Calculated properties

[r²SCAN] VCoIr [P6_3/mmc, #194]: mass per unit volume = 13.37 g/cm³, energy above the convex hull of competing phases = 47 meV per atom, cohesive energy = 5.86 eV per atom, Fermi-level density of states = 0.42 per eV per atom
[r²SCAN] Ag2AuSn [I-4m2, #119]: n(Sn 5p) per atom summed over filled states = 3.1, occupied Sn 5p band center relative to the Fermi level = -3.75 eV
[GW (G₀W₀@r²SCAN)] double perovskite Sr2CrTaO6: theoretical bandgap energy = 3.38 eV
[r²SCAN+rVV10] amorphous Si79Sr16Mg5 oxynitride with 54% N (remark: a learned potential made the glass; this method failed its lab check; its conductivities tend to be low): Allen–Feldman κ at 100 K = 0.399 W/(m K), Allen–Feldman κ at 150 K = 0.601 W/(m K), Allen–Feldman κ at 200 K = 0.749 W/(m K), Allen–Feldman κ at 250 K = 0.859 W/(m K), Allen–Feldman κ at 400 K = 1.05 W/(m K), Allen–Feldman κ at 500 K = 1.12 W/(m K)